{"compound": "Cu₄P₁₀Si", "space_group": "R3m", "method": "DFT-r2SCAN", "mean atomic volume [Å³ per atom]": 16.6}